DFT results

Crystal  Space group  Functional  Result
LaCI  C2/m  r2SCAN+rVV10  total spin moment 0.00 μB/formula unit
Sc2RhAl  Fm-3m  r2SCAN  total spin moment 0.00 μB per formula unit